First-principles data

Task: estimate the r2SCAN shifted to the HSE06 gap result for Na3ScPu2S6 [C2/m].
Answer: refractive index in the long-wavelength limit 2.27, optical permittivity ε_opt 5.13, refractive index at a wavelength of 589 nm 2.42, zero-frequency electronic birefringence Δn(0) 0.249, 589 nm birefringence 0.366 and energy at which direct absorption first reaches 1 per micrometre 2.50 eV

Q: What does r2SCAN shifted to the HSE06 gap + SOC give for IOF3 [#19]?
A: The refractive index in the long-wavelength limit is 1.80, the optical permittivity ε_opt is 3.22, the refractive index at a wavelength of 589 nm is 1.84, the zero-frequency electronic birefringence Δn(0) is 0.088, the 589 nm birefringence is 0.098 and the Abbe number Vd is 27.

Q: What does r2SCAN shifted to the HSE06 gap give for Li2PbSiSe4 [Cm]?
A: The refractive index in the long-wavelength limit is 2.69, the optical permittivity ε_opt is 7.25, the refractive index at a wavelength of 589 nm is 3.04, the zero-frequency electronic birefringence Δn(0) is 0.066, the 589 nm birefringence is 0.137 and the energy at which direct absorption first reaches 1 per micrometre is 2.56 eV.

Task: estimate the r2SCAN+rVV10 shifted to the HSE06 gap result for Na2Au2UTe4 [#12].
Answer: refractive index in the long-wavelength limit 3.21, optical permittivity ε_opt 10.3, refractive index at a wavelength of 589 nm 3.37, zero-frequency electronic birefringence Δn(0) 0.279, 589 nm birefringence 0.343 and energy at which direct absorption first reaches 1 per micrometre 0.99 eV

Task: estimate the r2SCAN+rVV10 shifted to the HSE06 gap result for AuAsO2 [#5].
Answer: refractive index in the long-wavelength limit 2.30, optical permittivity ε_opt 5.27, refractive index at a wavelength of 589 nm 2.55, zero-frequency electronic birefringence Δn(0) 0.539, 589 nm birefringence 0.998 and energy at which direct absorption first reaches 1 per micrometre 2.33 eV

Q: What does r2SCAN+rVV10 shifted to the HSE06 gap give for 2H-NbS2 [#194]?
A: The refractive index in the long-wavelength limit is 4.80, the optical permittivity ε_opt is 23.1, the refractive index at a wavelength of 589 nm is 2.91, the zero-frequency electronic birefringence Δn(0) is 1.757, the 589 nm birefringence is 1.102 and the energy at which direct absorption first reaches 1 per micrometre is 0.63 eV.

Task: estimate the r2SCAN+U shifted to the HSE06 gap result for K6MnF8 [#225].
Answer: refractive index in the long-wavelength limit 1.39, optical permittivity ε_opt 1.92, refractive index at a wavelength of 589 nm 1.39, Abbe number Vd 84, energy at which direct absorption first reaches 1 per micrometre 5.56 eV and computed optical absorption onset relative to Eg 1.02 eV

Task: estimate the r2SCAN shifted to the HSE06 gap result for Na2CdGeF8 [#65].
Answer: refractive index in the long-wavelength limit 1.41, optical permittivity ε_opt 1.99, refractive index at a wavelength of 589 nm 1.42, zero-frequency electronic birefringence Δn(0) 0.029, 589 nm birefringence 0.031 and Abbe number Vd 85